Computed values

With r2SCAN, we obtain for the 99Ru Mössbauer spectrum of CoRuRh2Ir4 (P2/m) an isomer shift (IS) at the Ru site relative to Ru metal of -0.10 mm/s, a ruthenium nuclear quadrupole coupling e²Qq of -0.14 mm/s, an EFG V_zz (Ru) of -1.79 ×10²¹ V/m² and an asymmetry parameter η of the Ru EFG tensor of 0.70. Calculations on the 99Ru Mössbauer spectrum of RuC4O4 (Ibam) with r2SCAN+rVV10 yield an isomer shift (IS) at the Ru site relative to Ru metal of -0.13 mm/s, a ruthenium nuclear quadrupole coupling e²Qq of 0.44 mm/s, an EFG V_zz (Ru) of 5.62 ×10²¹ V/m² and an asymmetry parameter η of the Ru EFG tensor of 0.10. With r2SCAN, we obtain for Ru-99 Mossbauer data on HoRu3B2 (P6/mmm, No. 191) an isomer shift (IS) at the Ru site relative to Ru metal of -0.16 mm/s, a ruthenium nuclear quadrupole coupling e²Qq of -0.53 mm/s, an EFG V_zz (Ru) of -6.79 ×10²¹ V/m² and an asymmetry parameter η of the Ru EFG tensor of 0.76. Calculations on Ru-99 Mossbauer data on Mg2FeRuP2 (Ibam, No. 72) with r2SCAN yield an isomer shift (IS) at the Ru site relative to Ru metal of -0.44 mm/s, a ruthenium nuclear quadrupole coupling e²Qq of 0.32 mm/s, an EFG V_zz (Ru) of 4.12 ×10²¹ V/m² and an asymmetry parameter η of the Ru EFG tensor of 0.57. With r2SCAN, we obtain for Ru-99 Mossbauer data on V2WRu (P4/mmm, No. 123) an isomer shift (IS) at the Ru site relative to Ru metal of 0.06 mm/s, a ruthenium nuclear quadrupole coupling e²Qq of -0.34 mm/s, an EFG V_zz (Ru) of -4.43 ×10²¹ V/m² and an asymmetry parameter η of the Ru EFG tensor of 0.00.